* zeta-dimanganese nitride, isolated C solute atom: DFT (r2SCAN) E<sub>sol</sub>(C_N) -0.03 eV, heat of solution of carbon on the nitrogen sublattice at the solubility limit 0.21 eV, volume change per C atom substituting for N -0.8 Å3